When a dilute Si solute in Pd3B [Pnma] is calculated with DFT (r2SCAN) (remark: it replaces B), the solution energy at the solubility limit is 0.42 eV and the solute-induced volume change is 7.2 Å³ per solute atom.
When MgC₂ [C2/m, #12] is calculated with hybrid DFT (HSE06), the avg. NN distance at the Mg site (9 neighbors) is 2.476 angstrom.
We ran DFT (LDA) on AgC4N3 [Ima2] (at 6 GPa) and found that its calculated Eg is 2.74 eV.
We ran r2SCAN with HSE06 band edges on Sc on the Mg site (ScMg) in rock-salt MgSe (remark: further charges may be stable) and found that its transition level ε(+/0) measured from the VBM is 2.15 eV and its donor ionization energy (+/0) is 0.51 eV.
When PtIrNiSi₃ [Pm, #6] is calculated with r2SCAN+rVV10, the near-Fermi-level density of states (DOS, window half-width ≈ 0.4 eV) is 0.192 states/eV per atom.
When EuSrTi₂O₆ [I-42m, #121] (-0.75% (001) biaxial strain) is calculated with DFT-PBEsol, the V/N is 11.6 Å^3/atom.
We ran DFT (r2SCAN) on Rb₃ZnH₅ [I4/mcm, #140] and found that its bulk elastic modulus is 16 GPa.
We ran hybrid DFT (HSE06) on Sc₂Zr₄N₃S₃ [C2/c, #15] and found that its calculated Eg is 0.00 eV.
We ran DFT (r2SCAN) on MnHf₂N₄ [Pnnm, #58] (remark: the magnetic order is undecided) and found that its site magnetic moment (max.) is 2.73 Bohr magnetons, its magnetisation μ0M is 0.43 T, its unsigned degree of spin polarisation at EF is 96 % and its E(lowest non-FM order) − E(FM) is 2 meV per magnetic atom.
When TaO [Pm-3m, #221] is calculated with DFT (r2SCAN), the average Bader volume of Ta is 13.7 Å3 and the average Bader volume of O is 11.1 Å3.
When wurtz-stannite Cu₂MnSiS₄ is calculated with r2SCAN and PBEsol+U, the position of the strongest infrared absorption band is 490 cm⁻¹, the IR intensity of the most intense mode is 527 km/mol, the total infrared absorption intensity is 2216 km/mol and the highest polar longitudinal optical phonon frequency is 533 cm⁻¹.
We ran DFT (r2SCAN) on TiNbPt₆ [P4/mmm, #123] and found that its magnitude of ms(Ti) with SOC is 0.35 Bohr magnetons and its magnitude of ms(Nb) with SOC is 0.28 Bohr magnetons.
We ran hybrid DFT (HSE06) on thortveitite-type Co₂As₂O₇ and found that its calculated Eg is 3.65 eV.
When Ca2ZrTiN4 [P2/m] is calculated with DFT (r2SCAN), the valence-band hole effective mass at an angle of 8° to a is 0.32 m₀, the hole effective mass along the b axis is 0.45 m₀ and the mh* (8° from c*) is 0.95 m₀.
When VTa₃ [P4/mmm, #123] is calculated with WC, the near-Fermi-level density of states (DOS, window half-width ≈ 0.2 eV) is 1.543 states/eV per atom and the Fermi velocity averaged over the Fermi surface is 4.366 10⁵ m/s.
We ran DFT-PBEsol on In4BP2As3 [R3m] and found that its near-Fermi-level density of states (DOS, window half-width ≈ 0.2 eV) is 0.041 states/eV per atom.